DFT results

We ran r2SCAN+U shifted to the HSE06 gap on CuCrAsO6 (P4_2nm, #102) and found that its ordinary refractive index at 589 nm is 2.89 and its refractive index along the c axis at 589 nm is 2.83.
We ran HSE06+BSE on γ-tellurium dioxide (applied [010]–[001] shear of +1.5%) and found that its BSE refractive index at 589 nm is 2.414. As measured, unstrained TeO2 (P41212) has a refractive index of 2.325 (mean index).
We ran r²SCAN on Sc6Ru5Pt (Immm, #71) and found that its V/N is 16 Å3/atom.
When ThNF (R-3m) is calculated with r2SCAN with HSE06 band edges, the p-type pinning energy E_pin(p) − E_VBM is 0.84 eV and the n-type pinning energy below the conduction band minimum is 0.18 eV.
When InAlN2 (R3m, #160) (biaxially strained by -0.8% in the (10-10) plane) is calculated with GGA-PBEsol, the wavenumber of the lowest-lying optical phonon at the Brillouin zone centre (negative if imaginary) is 135.8 cm⁻¹, the mean phonon thermal conductivity κph at a temperature of 300 K is 83.16 W/m·K, the lattice thermal conductivity perpendicular to the c axis at room temperature is 92.54 W/m·K, the lattice thermal conductivity in the c direction at room temperature is 64.40 W/m·K and the κl,avg (300 K, no isotope scattering) is 84.10 W/m·K.
We ran mBEEF on WAlO4 (Cmmm, #65) (biaxially strained by +1.2% in the (010) plane) and found that its D(E) averaged from about 0.2 eV below to about 0.2 eV above EF is 0.174 states/eV per atom, its energy difference ΔE with respect to the unstrained lattice is 4.975 meV atom⁻¹ and its mean in-plane stress (negative in compression) is 7.024 GPa.
When CsCdPuS3 (Cmcm, #63) is calculated with r2SCAN+rVV10, the cesium electric field gradient (Vzz) is 5.18 ×10²¹ V/m², the EFG asymmetry parameter η at the Cs site is 0.21, the magnitude of CQ(Cs) is 0.429 MHz, the highest nuclear quadrupole resonance frequency of cesium is 0.092 MHz, the cadmium electric field gradient (Vzz) is -8.87 ×10²¹ V/m² and the EFG asymmetry parameter η at the Cd site is 0.15.
We ran r²SCAN on Sc3TaO7 (C222_1, #20) (remark: signs depend on the cell's orientation) and found that its second-order nonlinear coefficient d14 is 0.19 pm/V.